Simulation summary

compound, symmetry, theory, bulk modulus [GPa]
Ir2AgB2, I4/mmm, r2SCAN meta-GGA, 197
Ba2CoReO6, Fm-3m, r²SCAN+U, 141
BaAu2SiS4, I222, r²SCAN+rVV10, 39
Sc4Co3Pt, R-3m, r2SCAN meta-GGA, 113
C7H6ClN5Zn, Cc, r²SCAN+rVV10, 18
In7N2P5, R3m, SevenNet-l3i5 (machine-learned potential), 62
Ag2HgSiTe4, I-42m, PET-OMAD-S (machine-learned potential), 45
Pd5Tl3, C2/c, r2SCAN meta-GGA, 115
CrAl12, Im-3, GGA-PBEsol, 94
Pb8SSe6Te, Cmmm, PET-OMAD-S (machine-learned potential), 47
In3Ga3N2As4, P3m1, GGA-PBEsol, 78
SrHfP2, R3m, PET-MAD-S 1.6 (machine-learned potential), 80